Calculated properties

Holes in Bi2OS2 in P4/nmm was studied in r2SCAN + SOC (remark: The undoped crystal's own electrons and holes change the coefficient by 10 μV/K or more up to 10¹⁸ per cm³ at 600 K and up to 10¹⁹ at 900 K, and the second set's often at heavier doping and lower temperature too. Those values, of which some even have their sign reversed, hang on the gap, and on giving electrons and holes the same relaxation time. r2SCAN usually makes a gap too narrow. HSE06 gives these bands a gap of 0.64 eV), where its Seebeck coefficient α for a doping density of 1e+18/cm³ at 900 K equals -20 uV/K, its Seebeck coefficient α for a doping density of 1e+19/cm³ at 900 K equals 211 uV/K, its Seebeck coefficient α for a doping density of 1e+20/cm³ at 900 K equals 196 uV/K and its Seebeck coefficient α for a doping density of 1e+21/cm³ at 900 K equals 76 uV/K.
Electrons in F6 Sr2 Zn1 in No. 64 was studied in HSE06 + SOC, where its Seebeck coefficient α for a doping density of 1e+18/cm³ at 900 K equals -574 uV/K, its Seebeck coefficient α for a doping density of 1e+19/cm³ at 900 K equals -376 uV/K, its Seebeck coefficient α for a doping density of 1e+20/cm³ at 900 K equals -189 uV/K and its Seebeck coefficient α for a doping density of 1e+21/cm³ at 900 K equals -56 uV/K.